Cl6 Cu1 Fe1 K2 in P4/m, tetragonal was studied in r²SCAN+U+rVV10 (remark: the magnetic order is undecided), where its largest atomic moment equals 4.00 μB, its magnetisation equals 0.00 T, its size of the spin polarisation at Fermi level equals 0.0 % and its lead of parallel spins over the best other order equals -73 meV per magnetic atom. Al2 In1 N3 in P3m1, trigonal was studied in LDA, where its volume equals 12 Å³/atom.